DFT results

With DFT-PBE, we obtain for Fe3CoPt in Pnma a cell volume V (20 atoms) of 253.6 Å³ and a volume per atom of 12.68 Å³.
With DFT (r2SCAN), we obtain for SrCuGe in Pnma a cell volume V (Z = 4) of 285.5 Å³.
With rVV10, we obtain for AuTlBr4 in C2/m a cell volume V of 396.3 Å³, a number of atoms in the cell of 12 and a volume per atom of 33.02 Å³.
Calculations on rutile ZnF2 in P42/mnm with PBE+U yield a cell volume V (6 atoms) of 69.66 Å³ and a volume per atom of 11.61 Å³.
Calculations on IrTeF7 in P2/c with r2SCAN+rVV10 yield a cell volume V (Z = 2) of 227.7 Å³.
Calculations on Ag2PbCdTe3S in Cm with r2SCAN+rVV10 yield a cell volume V (16 atoms) of 504.0 Å³ and a volume per atom of 31.50 Å³.
With r2SCAN+rVV10, we obtain for Tl2Sc2SnSe6 in C2/m a cell volume V of 611.8 Å³ and a number of formula units Z of 2.
With DFT (r2SCAN), we obtain for CaGa2Al6 in P4/mmm a cell volume V of 162.1 Å³ and a number of formula units Z of 1.
With DFT (r2SCAN), we obtain for Ti4Ir3Cu in Fmmm a cell volume V (32 atoms) of 470.4 Å³.
Calculations on CdMn3Cl8 in R-3m with r2SCAN+U+rVV10 yield a cell volume V (hexagonal axes, 36 atoms) of 840.2 Å³.
With DFT (r2SCAN), we obtain for Ba3Ni2O6 in I4/mmm a cell volume V of 328.6 Å³, a number of atoms in the cell of 22 and a volume per atom of 14.94 Å³.
With DFT-PBEsol, we obtain for Hf2Ti2N3 in R3m a cell volume V (hexagonal axes) of 246.6 Å³ and a number of atoms in the cell of 21.
With r2SCAN0, we obtain for Cu2In4SbPTe4 in C222 a cell volume V of 718.1 Å³ and a number of formula units Z of 2.
With r2SCAN+rVV10, we obtain for Ca3O2(OH)2 in R-3m a cell volume V (hexagonal axes, Z = 3) of 318.1 Å³.
With hybrid DFT (HSE06), we obtain for Ti4AlSb in P-1 a cell volume V of 102.8 Å³ and a number of atoms in the cell of 6.
Calculations on ordered In0.5Ga0.5N in P3m1 with DFT-PBE yield a cell volume V of 55.62 Å³ and a number of atoms in the cell of 4.
Calculations on Zr2CN in P4/mmm with DFT-PBEsol yield a cell volume V of 49.03 Å³ and a number of formula units Z of 1.
With SCAN+rVV10, we obtain for C16 Zr2Ni in I4/mcm a cell volume V of 215.8 Å³ and a number of formula units Z of 4.
Calculations on Ba4LaSbTe4 in I4/mmm with r2SCAN+rVV10 yield a cell volume V of 824.4 Å³ and a number of atoms in the cell of 20.
With r2SCAN+U, we obtain for Sr2Fe(PO4)3 in C2/c a cell volume V (Z = 4) of 924.5 Å³.
With SevenNet-0+D3(BJ) (machine-learned potential), we obtain for YLuPBiO8 in I-4m2 a cell volume V (Z = 2) of 329.8 Å³.
Calculations on Mn3Ni12Sn in P4/mmm with DFT (r2SCAN) yield a cell volume V (Z = 1) of 184.8 Å³.
With vdW-DF3-opt1, we obtain for NbWB2 in Amm2 a cell volume V of 86.11 Å³ and a number of atoms in the cell of 8.
Calculations on W2SnS3Se3 in Cm with r2SCAN+D3(BJ) yield a cell volume V of 378.0 Å³ and a number of formula units Z of 2.